With r²SCAN, we obtain for trigonal Al4SmC3N (P-3m1, No. 164) a unit-cell volume (Z = 2) of 221.0 Å³ and a volume per atom of 12.28 Å³.
Calculations on tetragonal Ca4K2RbCsSb4 (I4mm, No. 107) with HSE06 yield a volume of the unit cell of 986.5 Å³, a number of formula units Z of 2 and a volume per atom of 41.10 Å³.
With GGA-PBE, we obtain for cubic BaTiO3 (Pm-3m) a unit cell volume (Z = 1) of 64.97 Å³ and a volume per atom of 12.99 Å³.
Calculations on ThNiSn (P63mc) with r²SCAN yield a unit cell volume (Z = 8) of 561.4 Å³.
Calculations on YLu3Zn2In2 (P-4m2) with PET-OMat-S (machine-learned potential) yield a volume of the unit cell of 189.3 Å³ and a number of formula units Z of 1.
Calculations on tetragonal AlNiRuTi (P4mm, No. 99) with AM05 yield a unit cell volume of 52.64 Å³ and a number of atoms in the cell of 4.
With r²SCAN, we obtain for hexagonal Pb3Ca5 (P63/mcm, No. 193) a cell volume V of 530.9 Å³, a number of formula units Z of 2 and a volume per atom of 33.18 Å³.
Calculations on Heusler GaCu2Sc with r²SCAN yield a unit cell volume (Z = 4) of 230.6 Å³.
With r2SCAN+U, we obtain for LaYNpO6 (P-31c) a conventional cell volume of 285.1 Å³, a number of formula units Z of 2 and a volume per atom of 15.84 Å³.
Calculations on In3GaAl2N6 (Cm) with MACE-MPA-0 (machine-learned potential) yield a unit cell volume of 319.9 Å³ and a number of atoms in the cell of 24.
Calculations on orthorhombic Cd3CoO4 (Pmmm, No. 47) with GGA-PBEsol yield a volume of the unit cell of 96.39 Å³, a number of formula units Z of 1 and a volume per atom of 12.05 Å³.
Calculations on rhombohedral CdO (R3m, No. 160) with r2SCAN+rVV10 yield a unit cell volume (hexagonal axes) of 386.7 Å³ and a number of formula units Z of 12.
With r²SCAN, we obtain for rhombohedral In2Sc2BN5 (R3m, No. 160) a cell volume V (hexagonal axes) of 321.9 Å³, a number of formula units Z of 3 and a volume per atom of 10.73 Å³.
With r²SCAN, we obtain for tetragonal HgLi2O2 (I4/mmm, No. 139) a cell volume V (Z = 2) of 115.5 Å³.
With HSEsol, we obtain for cubic RuScCa2O6 (Fm-3m, No. 225) (remark: not the ground state) a cell volume V (40 atoms) of 476.7 Å³.
With r²SCAN, we obtain for Zr3GeP (Cmcm) a unit-cell volume of 401.8 Å³ and a number of atoms in the cell of 20.
Calculations on CuAl2-type In2Ag with r²SCAN yield a volume of the conventional unit cell (Z = 4) of 268.9 Å³ and a volume per atom of 22.41 Å³.
Calculations on NaTaO3 (R-3) with MACE-MPA-0+D3(BJ) (machine-learned potential) yield a volume of the unit cell (hexagonal axes, 30 atoms) of 388.9 Å³.
With MACE-MPA-0 (machine-learned potential), we obtain for orthorhombic Na2SeO4 (Fddd, No. 70) a unit cell volume (Z = 8) of 822.1 Å³.
Calculations on CdMgSSe (P3m1) with WC yield a volume of the conventional unit cell (4 atoms) of 101.5 Å³.
With GGA-PBEsol, we obtain for orthorhombic Zn2BeCd2Mg3S8 (Cmm2, No. 35) a cell volume V (32 atoms) of 670.9 Å³.
With AM05, we obtain for BeCu2SiTe4 (I-42m) a cell volume V of 395.8 Å³ and a number of atoms in the cell of 16.
Calculations on tetragonal AlSc (P4mm, No. 99) with r²SCAN yield a cell volume V of 696.2 Å³, a number of atoms in the cell of 36 and a volume per atom of 19.34 Å³.
With r²SCAN, we obtain for trigonal AlLiRbCsH6 (P3m1, No. 156) a unit cell volume (Z = 1) of 155.0 Å³.